anti-Ruddlesden–Popper Bi₂Ca₄O, electron carriers by HSE06 + SOC -> Seebeck coefficient S at T = 900 K and doping concentration 1e+18 cm⁻³ -489 μV/K, Seebeck coefficient S at T = 900 K and doping concentration 1e+19 cm⁻³ -316 μV/K, Seebeck coefficient S at T = 900 K and doping concentration 1e+20 cm⁻³ -161 μV/K
rhombohedral Se₂SmTl (space group R-3m), holes by HSE06 -> Seebeck coefficient S at T = 900 K and doping concentration 1e+18 cm⁻³ 476 μV/K, Seebeck coefficient S at T = 900 K and doping concentration 1e+19 cm⁻³ 282 μV/K, Seebeck coefficient S at T = 900 K and doping concentration 1e+20 cm⁻³ 119 μV/K
trigonal ordered Mg₀.₂Zn₀.₈O (space group P3m1), holes by r²SCAN + SOC -> Seebeck coefficient S at T = 900 K and doping concentration 1e+18 cm⁻³ 754 μV/K, Seebeck coefficient S at T = 900 K and doping concentration 1e+19 cm⁻³ 557 μV/K, Seebeck coefficient S at T = 900 K and doping concentration 1e+20 cm⁻³ 362 μV/K, Seebeck coefficient S at T = 900 K and doping concentration 1e+21 cm⁻³ 188 μV/K
orthorhombic BaCaP₂Zn (space group Cmc2₁), electron carriers by r²SCAN + SOC (remark: The undoped crystal's own electrons and holes change the coefficient by 10 μV/K or more up to 10¹⁸ per cm³ at 900 K, and the second set's often at heavier doping and lower temperature too. Those values hang on the gap, and on giving electrons and holes the same relaxation time. r2SCAN usually makes a gap too narrow. HSE06 gives these bands a gap of 1.18 eV) -> Seebeck coefficient S at T = 900 K and doping concentration 1e+18 cm⁻³ -467 μV/K, Seebeck coefficient S at T = 900 K and doping concentration 1e+19 cm⁻³ -354 μV/K, Seebeck coefficient S at T = 900 K and doping concentration 1e+20 cm⁻³ -175 μV/K, Seebeck coefficient S at T = 900 K and doping concentration 1e+21 cm⁻³ -80 μV/K